Calculated properties

Compound; Space group; System; Method; Remark; Result
TbBi2O4Br; P4/mmm; -; r²SCAN; -; "rms displacement at 298 K (Br, c) 0.129 Å; rms displacement at 298 K (Br, perpendicular to c) 0.118 Å"
Al0.4O0.6 glass; -; substitutional N on the O site, mean over sites; HSE06; "this method missed its lab check; a learned potential made the glass; only 1 of 6 sites gave a value"; "vertical level above valence band (charge +1 to 0) 4.94 eV; vertical level below conduction band (charge +1 to 0) 0.58 eV; vertical level above valence band (charge 0 to +1) -0.31 eV; vertical level below conduction band (charge 0 to +1) 5.98 eV"
SnO (001) with a MgCN2 (01-12) overlayer; -; -; r²SCAN+rVV10 with HSE06 band edges; -; "valence offset (film less substrate) -1.65 eV; conduction offset (film less substrate) 3.14 eV"
In2AlAs3; I-4m2; As vacancy, site 2c at 0 0.5 0.25, in the growth that favours it most; r²SCAN+rVV10 with HSE06 band edges; further charges may be stable; formation energy with Fermi level in mid gap 1.93 eV
Ag3AuZn; C2/m; -; r²SCAN; -; "elastic constant (C11) 148 GPa; elastic constant (C12) 103 GPa; elastic constant (C13) 74.4 GPa; elastic constant (C22) 137 GPa; elastic constant (C23) 99.9 GPa; elastic constant (C33) 159 GPa"
Cs2PuO4; I4/mmm; -; r²SCAN; -; "nearest neighbours (Pu–O) 1.87 Å; nearest neighbours (Cs–O) 3.13 Å"
Ba0.5Sr0.5TiO3/La0.5Bi0.5GaO3 heterojunction on SrTiO3(001); -; -; a dielectric-dependent hybrid with spin–orbit coupling; this method failed a lab check: barrier for electrons; electron barrier from the first layer into the second 1.333 eV
Au5InTe; P4/mmm; -; r²SCAN; -; "mean Bader basin volume (Au) 20.6 Å³; mean Bader basin volume (In) 15.0 Å³; mean Bader basin volume (Te) 26.6 Å³"